1. orthorhombic Zn3Se2S (space group Cmc2_1): MS2 (remark: doubtful: it includes the strain energy of another functional's geometry) ΔE_f -0.69 eV per atom
2. RhPdPt6 (space group P4/mmm): r2SCAN Curie temperature (Tc) 424 K, MFA critical temperature T_c 561 K, Curie-Weiss temperature θ_CW 489 K, energy span of the magnon dispersion 861 meV
3. skutterudite cobalt triarsenide, Sn-on-As substitution: r2SCAN with HSE06 band edges (0/-1) charge transition level above the VBM 0.00 eV, (0/-1) charge transition level below the CBM 0.61 eV
4. rhombohedral Nb2Co3Ru (space group R-3m): PBEsol ΔE_f -0.16 eV per atom